Calculated properties

| compound | space group | case | functional | remark | result |
|---|---|---|---|---|---|
| KLaSi(CN2)4 | P2_12_12, orthorhombic | holes | r2SCAN + SOC | - | (S²σ/τ)_max at room temperature 8.9 ×10¹⁰ W/(m K² s); (S²σ/τ)_max at T = 600 K 13 ×10¹⁰ W/(m K² s); (S²σ/τ)_max at T = 900 K 13 ×10¹⁰ W/(m K² s) |
| Ba2Ca2Sb2S | I4/mmm, tetragonal | holes | r2SCAN + SOC | The undoped crystal's own electrons and holes change the coefficient by 10 μV/K or more up to 10¹⁸ per cm³ at 900 K, and the second set's often at heavier doping and lower temperature too. Those values hang on the gap, and on giving electrons and holes the same relaxation time. r2SCAN usually makes a gap too narrow. HSE06 gives these bands a gap of 0.88 eV | (S²σ/τ)_max at room temperature 6.4 ×10¹⁰ W/(m K² s); (S²σ/τ)_max at T = 600 K 14 ×10¹⁰ W/(m K² s); (S²σ/τ)_max at T = 900 K 20 ×10¹⁰ W/(m K² s) |
| NaTl-type LiGa | - | electrons in the conduction band | HSE06 + SOC | - | (S²σ/τ)_max at room temperature 20 ×10¹⁰ W/(m K² s); (S²σ/τ)_max at T = 600 K 59 ×10¹⁰ W/(m K² s); (S²σ/τ)_max at T = 900 K 89 ×10¹⁰ W/(m K² s) |
| ordered YAgTe0.5Se1.5 | Cm, monoclinic | holes | r2SCAN + SOC | - | (S²σ/τ)_max at room temperature 4.4 ×10¹⁰ W/(m K² s); (S²σ/τ)_max at T = 600 K 16 ×10¹⁰ W/(m K² s); (S²σ/τ)_max at T = 900 K 31 ×10¹⁰ W/(m K² s) |
| Ba2Te3 | P-1 | holes | HSE06 + SOC | - | (S²σ/τ)_max at room temperature 15 ×10¹⁰ W/(m K² s); (S²σ/τ)_max at T = 600 K 42 ×10¹⁰ W/(m K² s); (S²σ/τ)_max at T = 900 K 68 ×10¹⁰ W/(m K² s) |
| Ba2ZnGe2OS6 | P-421m | electrons | r2SCAN + SOC | - | (S²σ/τ)_max at room temperature 2.9 ×10¹⁰ W/(m K² s); (S²σ/τ)_max at T = 600 K 9.9 ×10¹⁰ W/(m K² s); (S²σ/τ)_max at T = 900 K 18 ×10¹⁰ W/(m K² s) |
| Sc4OsCl4 | C2/c | electrons | HSE06 + SOC | - | (S²σ/τ)_max at room temperature 12 ×10¹⁰ W/(m K² s) |
| LiSr3NbO6 | R-3c, rhombohedral | holes | r2SCAN + SOC | - | (S²σ/τ)_max at room temperature 16 ×10¹⁰ W/(m K² s); (S²σ/τ)_max at T = 600 K 23 ×10¹⁰ W/(m K² s); (S²σ/τ)_max at T = 900 K 25 ×10¹⁰ W/(m K² s) |
| C6H15NO8 | P2_1, monoclinic | holes | r2SCAN + SOC | The holes are so heavy that they may hop rather than move in bands, which the calculation assumes | (S²σ/τ)_max at room temperature 6.0 ×10¹⁰ W/(m K² s); (S²σ/τ)_max at T = 600 K 4.9 ×10¹⁰ W/(m K² s); (S²σ/τ)_max at T = 900 K 4.9 ×10¹⁰ W/(m K² s) |
| Na2Sb2(C2O4)F6 | C2/c, monoclinic | electrons in the conduction band | r2SCAN + SOC | The electrons are so heavy that they may hop rather than move in bands, which the calculation assumes | (S²σ/τ)_max at room temperature 4.2 ×10¹⁰ W/(m K² s); (S²σ/τ)_max at T = 600 K 4.5 ×10¹⁰ W/(m K² s); (S²σ/τ)_max at T = 900 K 4.0 ×10¹⁰ W/(m K² s) |
| MgAlO(PO4) | P2_1/c, monoclinic | electrons in the conduction band | r2SCAN + SOC | - | (S²σ/τ)_max at room temperature 2.9 ×10¹⁰ W/(m K² s); (S²σ/τ)_max at T = 600 K 8.2 ×10¹⁰ W/(m K² s); (S²σ/τ)_max at T = 900 K 15 ×10¹⁰ W/(m K² s) |
| ordered BaZr0.25Ti0.75O3 | R-3m, rhombohedral | electrons in the conduction band | r2SCAN + SOC | - | peak τ-scaled power factor σS²/τ at room temperature under the constraint abs(S) ≥ 100 μV K⁻¹ 3.4 ×10¹⁰ W/(m K² s) |
| trigonal lithium metaniobate | - | holes | r2SCAN + SOC | - | (S²σ/τ)_max at room temperature 29 ×10¹⁰ W/(m K² s); (S²σ/τ)_max at T = 600 K 38 ×10¹⁰ W/(m K² s); (S²σ/τ)_max at T = 900 K 41 ×10¹⁰ W/(m K² s) |
| La2Ti3O9 | C2/m, monoclinic | electrons in the conduction band | r2SCAN + SOC | - | (S²σ/τ)_max at room temperature 11 ×10¹⁰ W/(m K² s); (S²σ/τ)_max at T = 600 K 25 ×10¹⁰ W/(m K² s); (S²σ/τ)_max at T = 900 K 36 ×10¹⁰ W/(m K² s) |
| TiAsTe | Immm, orthorhombic | holes | r2SCAN + SOC | The undoped crystal's own electrons and holes change the coefficient by 10 μV/K or more up to 10²¹ per cm³ at 300 K, up to 10²¹ at 600 K and up to 10²¹ at 900 K, and the second set's often at heavier doping and lower temperature too. Those values, of which some even have their sign reversed, hang on the overlap, and on giving electrons and holes the same relaxation time. r2SCAN can close a real gap. HSE06 gives these bands no gap | (S²σ/τ)_max at room temperature 1.1 ×10¹⁰ W/(m K² s); (S²σ/τ)_max at T = 600 K 5.8 ×10¹⁰ W/(m K² s); (S²σ/τ)_max at T = 900 K 7.4 ×10¹⁰ W/(m K² s) |
| MgTe | F-43m | electrons | HSE06 + SOC | - | peak τ-scaled power factor σS²/τ at room temperature under the constraint abs(S) ≥ 100 μV K⁻¹ 1.8 ×10¹⁰ W/(m K² s); peak τ-scaled power factor σS²/τ at 600 K under the constraint abs(S) ≥ 100 μV K⁻¹ 23 ×10¹⁰ W/(m K² s); peak τ-scaled power factor σS²/τ at 900 K under the constraint abs(S) ≥ 100 μV K⁻¹ 49 ×10¹⁰ W/(m K² s) |
| SrSi6N8 | Imm2 | electrons | HSE06 + SOC | - | (S²σ/τ)_max at room temperature 6.3 ×10¹⁰ W/(m K² s); (S²σ/τ)_max at T = 600 K 15 ×10¹⁰ W/(m K² s); (S²σ/τ)_max at T = 900 K 21 ×10¹⁰ W/(m K² s) |
| YCl3 | C2/m | electrons | r2SCAN + SOC | - | (S²σ/τ)_max at room temperature 16 ×10¹⁰ W/(m K² s); (S²σ/τ)_max at T = 600 K 30 ×10¹⁰ W/(m K² s); (S²σ/τ)_max at T = 900 K 38 ×10¹⁰ W/(m K² s) |
| Ag2BO2F | Cmcm, orthorhombic | electrons in the conduction band | r2SCAN + SOC | - | (S²σ/τ)_max at room temperature 4.0 ×10¹⁰ W/(m K² s); (S²σ/τ)_max at T = 600 K 11 ×10¹⁰ W/(m K² s); (S²σ/τ)_max at T = 900 K 20 ×10¹⁰ W/(m K² s) |
| BaP2 | P2_1/c, monoclinic | holes | HSE06 + SOC | - | (S²σ/τ)_max at room temperature 13 ×10¹⁰ W/(m K² s); (S²σ/τ)_max at T = 600 K 35 ×10¹⁰ W/(m K² s); (S²σ/τ)_max at T = 900 K 50 ×10¹⁰ W/(m K² s) |
| SrMg2N2 | P-3m1, trigonal | electrons in the conduction band | HSE06 + SOC | - | peak τ-scaled power factor σS²/τ at room temperature under the constraint abs(S) ≥ 100 μV K⁻¹ 10 ×10¹⁰ W/(m K² s) |
| CaCl2 | P42/mnm | electrons | HSE06 + SOC | - | (S²σ/τ)_max at room temperature 6.6 ×10¹⁰ W/(m K² s); (S²σ/τ)_max at T = 600 K 24 ×10¹⁰ W/(m K² s); (S²σ/τ)_max at T = 900 K 50 ×10¹⁰ W/(m K² s) |
| AgZnPS4 | I-4, tetragonal | holes | HSE06 + SOC | - | (S²σ/τ)_max at room temperature 13 ×10¹⁰ W/(m K² s); (S²σ/τ)_max at T = 600 K 34 ×10¹⁰ W/(m K² s); (S²σ/τ)_max at T = 900 K 46 ×10¹⁰ W/(m K² s) |
| lithium metatantalate | Cmcm, orthorhombic | electrons in the conduction band | HSE06 + SOC | - | (S²σ/τ)_max at room temperature 8.1 ×10¹⁰ W/(m K² s); (S²σ/τ)_max at T = 600 K 24 ×10¹⁰ W/(m K² s); (S²σ/τ)_max at T = 900 K 44 ×10¹⁰ W/(m K² s) |